Co2GeAs in No. 14; r²SCAN; quadrupole coupling size (As): 68.9 MHz; highest NQR line (As): 36.8 MHz
HS2IO8 in No. 14; r²SCAN+rVV10; quadrupole coupling size (I): 3552 MHz; highest NQR line (I): 1063 MHz
RbV2O6H in C2/c; r²SCAN; quadrupole coupling size (V): 4.86 MHz; highest NQR line (V): 1.02 MHz; field gradient Vzz (H): 0.78 ×10²¹ V/m²; field gradient's asymmetry (H): 0.04; quadrupole coupling size (H): 0.054 MHz; highest NQR line (H): 0.041 MHz
CrCl2 in No. 14; r²SCAN+U; quadrupole coupling size (Cl): 19.0 MHz; highest NQR line (Cl): 9.49 MHz
Ba5Sr2Ca2 in No. 164; r²SCAN; quadrupole coupling size (Ca): 0.915 MHz; highest NQR line (Ca): 0.191 MHz
barite-type CaSO4; r²SCAN; quadrupole coupling size (S): 0.652 MHz; highest NQR line (S): 0.329 MHz
C14H8Cl2CuO4 in No. 14; r²SCAN+rVV10; quadrupole coupling size (Cl): 69.5 MHz; highest NQR line (Cl): 34.8 MHz
Ca2Ru2Ga3 in No. 12; r²SCAN; quadrupole coupling size (Ru): 116 MHz; highest NQR line (Ru): 33.7 MHz
Hg3VS2F6 in C2/m; r²SCAN+U+rVV10; quadrupole coupling size (S): 12.3 MHz; highest NQR line (S): 6.19 MHz
Nb2V3Ir in P63/mmc; r²SCAN; quadrupole coupling size (V): 3.37 MHz; highest NQR line (V): 0.645 MHz
Cs2Rb5O2Cl3 in No. 139; r²SCAN+rVV10; quadrupole coupling size (O): 0.0038 MHz; highest NQR line (O): 0.0011 MHz
BaGa2As2O7 in No. 155; r²SCAN; quadrupole coupling size (Ga): 17.1 MHz; highest NQR line (Ga): 8.57 MHz; field gradient Vzz (As): -25.8 ×10²¹ V/m²; field gradient's asymmetry (As): 0.00; quadrupole coupling size (As): 194 MHz; highest NQR line (As): 97.0 MHz
K4Au2SbAs in No. 38; r²SCAN+rVV10; quadrupole coupling size (As): 73.4 MHz; highest NQR line (As): 37.0 MHz
CsPdRu2O8 in No. 12; r²SCAN; quadrupole coupling size (Ru): 63.0 MHz; highest NQR line (Ru): 17.7 MHz
ZrBr3 in No. 193; r²SCAN+rVV10; quadrupole coupling size (Br): 75.3 MHz; highest NQR line (Br): 41.0 MHz
Hf2VMn3 in No. 166; r²SCAN; quadrupole coupling size (V): 1.19 MHz; highest NQR line (V): 0.255 MHz; field gradient Vzz (Mn): -3.17 ×10²¹ V/m²; field gradient's asymmetry (Mn): 0.66; quadrupole coupling size (Mn): 25.3 MHz; highest NQR line (Mn): 7.08 MHz
La2Pt6As in No. 12; r²SCAN; quadrupole coupling size (As): 19.2 MHz; highest NQR line (As): 9.87 MHz
MgMnRu2C in No. 123; r²SCAN; quadrupole coupling size (Mn): 80.9 MHz; highest NQR line (Mn): 23.8 MHz; field gradient Vzz (Ru): 9.73 ×10²¹ V/m²; field gradient's asymmetry (Ru): 0.82; quadrupole coupling size (Ru): 108 MHz; highest NQR line (Ru): 29.5 MHz
Na3CaIn3Cl8 in R-3m; r²SCAN+rVV10; quadrupole coupling size (Ca): 0.302 MHz; highest NQR line (Ca): 0.065 MHz; field gradient Vzz (In): -2.79 ×10²¹ V/m²; field gradient's asymmetry (In): 0.22; quadrupole coupling size (In): 52.0 MHz; highest NQR line (In): 8.63 MHz
MnV(PO4)2F2 in No. 2; r²SCAN+U; quadrupole coupling size (V): 3.93 MHz; highest NQR line (V): 0.826 MHz; field gradient Vzz (P): -2.73 ×10²¹ V/m²; field gradient's asymmetry (P): 0.71; field gradient Vzz (F): 9.39 ×10²¹ V/m²; field gradient's asymmetry (F): 0.25
CsTaTeO6 in No. 149; r²SCAN; quadrupole coupling size (Ta): 825 MHz; highest NQR line (Ta): 177 MHz; field gradient Vzz (Te): -0.31 ×10²¹ V/m²; field gradient's asymmetry (Te): 0.00; field gradient Vzz (O): 9.37 ×10²¹ V/m²; field gradient's asymmetry (O): 0.14
Ba4SbAsCl2 in No. 10; r²SCAN+rVV10; quadrupole coupling size (As): 29.2 MHz; highest NQR line (As): 14.7 MHz
LaBeGe2 in No. 63; r²SCAN; quadrupole coupling size (Be): 0.062 MHz; highest NQR line (Be): 0.035 MHz
FeGeAsO in No. 26; r²SCAN; quadrupole coupling size (O): 3.80 MHz; highest NQR line (O): 1.13 MHz